DFT results

At the r2SCAN meta-GGA level, rhombohedral Si4BC4P in R3m shows a net spin moment of 0.00 μ_B/atom.
According to r2SCAN meta-GGA, monoclinic VCoP in P21/m has a net spin moment of 0.00 μ_B/atom.
According to r2SCAN+U, LaTi4(PO4)6 in P1 has a net spin moment of 0.03 μ_B/atom.
At the HSE06+D3 level, L21 Pd2TiIn shows a net spin moment of 0.17 μ_B/atom.
At the r2SCAN meta-GGA level, monoclinic NbRh4Ga3 in C2/m shows a net spin moment of 0.00 μ_B/atom.
According to HSE06 hybrid DFT, the tetragonal LaMnRuP2 (100) surface in I-4m2 (4.0 Å film) has a net spin moment of 0.40 μ_B/atom.
At the r2SCAN meta-GGA level, trigonal SrFeCr2O8 in P-3m1 (+2% uniaxial strain along [11-20], other dimensions held) shows a net spin moment of 0.33 μ_B/atom.
At the r2SCAN+rVV10 level, monoclinic CsPuSnTe3 in P21/m shows a net spin moment of 0.83 μ_B/atom.
According to r2SCAN meta-GGA, tetragonal HfTaCo2Ir2Zn2 in P-4m2 has a net spin moment of 0.00 μ_B/atom.
At the r2SCAN+U level, monoclinic YCrO4F in P21/c shows a net spin moment of 0.00 μ_B/atom.
At the DFT (PBEsol) level, MnRu2In3 in P4/mmm shows a net spin moment of 0.54 μ_B/atom.
At the r2SCAN meta-GGA level, cubic Ca3Os4Si4 in I-43m shows a net spin moment of 0.00 μ_B/atom.